First-principles data

Compound	Symmetry	Method	Remark	Result
K2UTiSe4	P2/m	r2SCAN+rVV10	-	unit-cell volume (Z = 1) 215.7 Å³
BiHgBaRb	F-43m, No. 216	HSE06	-	conventional cell volume 633.5 Å³; number of atoms in the cell 16
MoWS$_{4}$	Pm, No. 6	optB88-vdW	-	unit-cell volume 110.6 Å³; number of formula units Z 1; volume per atom 18.43 Å³
MgZnSnGeO6	#146	MACE-MPA-0 (machine-learned potential)	-	volume of the conventional unit cell (hexagonal axes) 329.1 Å³; number of formula units Z 3
AlB$_{2}$P$_{3}$	P3m1, No. 156	rev-vdW-DF2	-	unit-cell volume (Z = 1) 86.76 Å³
V$_{4}$TiSi$_{3}$	I4/mcm, No. 140	PET-OMAD-S (machine-learned potential)	-	unit cell volume 416.9 Å³; number of formula units Z 4
CoRhZr$_{2}$	Cmcm, No. 63	r2SCAN	-	unit cell volume 274.9 Å³; number of atoms in the cell 16; volume per atom 17.18 Å³
SrCoSi	P4/nmm	HISS+SOC	-	unit cell volume (6 atoms) 135.9 Å³
GaAgSeS	I2$_{1}$2$_{1}$2$_{1}$, No. 24	LDA	-	volume of the unit cell (16 atoms) 352.1 Å³
Sn2SiS2Se4	P3m1	r2SCAN+D3(BJ)	-	unit cell volume 211.8 Å³; number of atoms in the cell 9; volume per atom 23.53 Å³
Co$_{2}$Sb$_{2}$PS	Pm, No. 6	LDA	-	cell volume V (6 atoms) 96.53 Å³
MoK$_{3}$Te$_{4}$	I-43m, No. 217	PBEsol	-	unit cell volume 582.2 Å³; number of atoms in the cell 16; volume per atom 36.39 Å³
HfK$_{4}$CO$_{6}$	Imm2, No. 44	PBEsol	-	conventional cell volume (Z = 2) 417.7 Å³
V$_{2}$U	P6/mmm, No. 191	MACE-MPA-0 (machine-learned potential)	doubtful: it relaxed to a cell whose proportions differ from the given one's by over 8%	volume of the conventional unit cell 47.96 Å³; number of formula units Z 1
AlTlGeO$_{4}$	P31c, No. 159	r2SCAN	-	unit cell volume 222.3 Å³; number of atoms in the cell 14
VGe$_{2}$	P6$_{2}$22, No. 180	r2SCAN	-	unit cell volume (Z = 3) 130.1 Å³; volume per atom 14.46 Å³